{"formula": "LaMgSnBi", "sg": "Pmmm, #47", "xc": "r2SCAN+rVV10", "cell volume per atom [Å3/atom]": 27.9}
{"formula": "Fe₅Co(130)", "sg": "Cmmm, #65", "case": "terminated by a half-occupied layer of Fe over Fe₂Co", "xc": "r²SCAN", "vacuum work function [eV]": 3.88}
{"formula": "MgHgS₂", "sg": "Cm, #8", "case": "positive charge carriers (holes)", "xc": "r2SCAN + SOC", "Seebeck coefficient S at T = 600 K and doping concentration 1e+18 cm⁻³ [uV/K]": 662, "Seebeck coefficient S at T = 600 K and doping concentration 1e+19 cm⁻³ [uV/K]": 464, "Seebeck coefficient S at T = 600 K and doping concentration 1e+20 cm⁻³ [uV/K]": 274, "Seebeck coefficient S at T = 600 K and doping concentration 1e+21 cm⁻³ [uV/K]": 126}
{"formula": "melt-quenched amorphous Co₀.₃₈Fe₀.₃₈B₀.₂₄", "xc": "r²SCAN", "remark": "a learned potential made the glass; this method failed its lab check", "phonon thermal conductivity at room temperature [W m⁻¹ K⁻¹]": 0.90}
{"formula": "NbO-type MoN", "case": "carbon atom occupying a nitrogen lattice site (CN), on 1 of 12 sublattice sites", "xc": "PBEsol+DMFT", "highest long-lived on-site d-electron moment in the paramagnetic (PM) phase [Bohr magnetons]": 0.111, "maximum short-time (τ = 0) d-shell moment [Bohr magnetons]": 1.718}
{"formula": "TeSe2", "sg": "C2", "case": "(100) surface", "xc": "r2SCAN+rVV10", "surface ionization potential [eV]": 5.29}
{"formula": "Y₃IrAl₃SnSi", "sg": "P6̄, #174", "xc": "r²SCAN", "reflectivity at 450 nm [%]": 50, "reflectivity at 550 nm [%]": 49, "reflectivity at 633 nm [%]": 49, "reflectivity at 650 nm [%]": 49}
{"formula": "Ca₈Pt₂Ge", "sg": "Cm, #8", "xc": "r²SCAN", "ρλ product along the least favorable axis [×10⁻¹⁶ Ω m²]": 101}